Computed values

PBEsol+DMFT predicts that F2MoOTl in Imma, No. 74 (Imma atomic arrangement) has a Sommerfeld coefficient γ of 17.040 mJ/(mol K²).